* Ba2NiRhBi4 [Amm2]: r²SCAN+rVV10 energy above hull (E_hull) 26 meV per atom, E_coh 3.80 eV/atom, electronic density of states at the Fermi level N(EF) 0.40 per eV per atom, γ_band 7.60 mJ/(mol K²), ρ 9.11 g/cm3, formation energy E_f calculated with spin–orbit coupling (SOC) -0.603 eV/atom
* CaZn(TeO3)2 [C2/c]: r²SCAN+rVV10 Cv (T = 50 K) 52 J/(mol K), Cv (T = 100 K) 105 J/(mol K), Cv (T = 200 K) 166 J/(mol K), Cv (T = 298 K) 197 J/(mol K), Cv (T = 600 K) 232 J/(mol K), Cv (T = 1000 K) 243 J/(mol K)
* In6PtSi2O9 [Fm-3m]: r2SCAN entropy of lattice vibrations at 50 K 36 J/(mol K), entropy of lattice vibrations at 100 K 122 J/(mol K), entropy of lattice vibrations at 200 K 288 J/(mol K), entropy of lattice vibrations at 298 K 416 J/(mol K), entropy of lattice vibrations at 600 K 688 J/(mol K), entropy of lattice vibrations at 1000 K 905 J/(mol K)
* Ga2Ti2Sc [P4/mbm]: r2SCAN energy above hull (E_hull) 94 meV per atom, E_coh 4.28 eV/atom, electronic density of states at the Fermi level N(EF) 0.95 per eV per atom, γ_band 11.25 mJ/(mol K²), ρ 5.24 g/cm3
* Ga4MnZnSe8 [P-4]: r²SCAN+rVV10 Cv (T = 50 K) 115 J/(mol K), Cv (T = 100 K) 225 J/(mol K), Cv (T = 200 K) 307 J/(mol K), Cv (T = 298 K) 329 J/(mol K), Cv (T = 600 K) 344 J/(mol K), Cv (T = 1000 K) 347 J/(mol K)
* ZnNi6Fe5 [Immm]: r2SCAN energy above hull (E_hull) 25 meV per atom, E_coh 4.50 eV/atom, electronic density of states at the Fermi level N(EF) 0.57 per eV per atom, γ_band 16.2 mJ/(mol K²), ρ 8.54 g/cm3
* NbZr14Sc [Amm2]: r2SCAN energy above hull (E_hull) 86 meV per atom, E_coh 5.56 eV/atom, electronic density of states at the Fermi level N(EF) 1.14 per eV per atom, γ_band 42.9 mJ/(mol K²), ρ 6.37 g/cm3
* Ag3ZnF6 [P21/c]: r²SCAN, quasi-harmonic to first order, at constant pressure, with the electrons' part, if any Cp(300 K) from r2SCAN 235 J/(mol K)
* HfSb [P63/mmc]: r2SCAN energy above hull (E_hull) 31 meV per atom, E_coh 5.05 eV/atom, electronic density of states at the Fermi level N(EF) 0.52 per eV per atom, γ_band 2.46 mJ/(mol K²), ρ 10.04 g/cm3, formation energy E_f calculated with spin–orbit coupling (SOC) -0.597 eV/atom
* TiFeCoGe [F-43m]: PBEsol+DMFT electronic specific-heat coefficient γ 27.636 mJ/(mol K²)
* Ga3ZnNi4La2 [P-4m2]: r2SCAN energy above hull (E_hull) 26 meV per atom, E_coh 4.15 eV/atom, electronic density of states at the Fermi level N(EF) 0.73 per eV per atom, γ_band 17.3 mJ/(mol K²), ρ 7.56 g/cm3
* Mn3Te8 [R-3]: r²SCAN+rVV10 energy above hull (E_hull) 40 meV per atom, E_coh 3.06 eV/atom, electronic density of states at the Fermi level N(EF) 0.38 per eV per atom, γ_band 9.9 mJ/(mol K²), ρ 6.32 g/cm3, formation energy E_f calculated with spin–orbit coupling (SOC) -0.293 eV/atom